We ran DFT (PBE) on tetragonal Co2NNiPd (space group P4/mmm) and found that its volume of the unit cell (Z = 1) is 55.00 Å³. We ran DFT (r2SCAN) on anti-CdI2-type OTi2 and found that its volume of the unit cell is 36.32 Å³, its number of formula units Z is 1 and its volume per atom is 12.11 Å³. We ran SevenNet-l3i5+D3(BJ) (machine-learned potential) on rhombohedral BaO8Pb2Ta2 (space group R3m) and found that its volume of the unit cell (hexagonal axes, Z = 3) is 669.8 Å³. When monoclinic In3La6Pd (space group P2_1/m) is calculated with DFT (r2SCAN), the volume of the unit cell (Z = 2) is 611.8 Å³. When Li2W3O10 (space group C2) is calculated with DFT (PBE), the volume of the unit cell (30 atoms) is 939.6 Å³. When layered LiCoO2 (space group R-3m) is calculated with rVV10, the volume of the unit cell (hexagonal axes) is 99.60 Å³ and the number of formula units Z is 3. When orthorhombic Al3B5Si (space group Amm2) is calculated with DFT (PBE), the volume of the unit cell (Z = 2) is 182.4 Å³ and the volume per atom is 10.13 Å³. When monoclinic AgBiO3 (space group C2/m) is calculated with r2SCAN+D4, the volume of the unit cell (20 atoms) is 301.5 Å³.